- Cs2KRhOF5 (#107): r2SCAN meta-GGA ΔE_hull 51 meV/atom, cohesive energy per atom 3.89 eV atom⁻¹, volumetric mass density 4.62 g/cc
- Mg2S3O (#4): r²SCAN-L average volume per atom 16.2 Å³ per atom
- SrAuIn3 (I4mm): PBEsol + SOC critical temperature T_c (Coulomb pseudopotential μ* = 0.10) 0.51 K, critical temperature T_c (Coulomb pseudopotential μ* = 0.16) 0.00 K
- Ta3ZrW2 (#123), on the lattice of Ta3NbW2: PET-OMat-S (machine-learned potential) lowest zone-centre optic mode frequency (negative when imaginary) 63.06 cm-1